| Crystal | Space group | Theory | Interband ε2 (3 eV) | Interband ε2 (5 eV) |
|---|---|---|---|---|
| hexagonal GaTa4C2As | P-6m2, hexagonal | r²SCAN | 18 | 11 |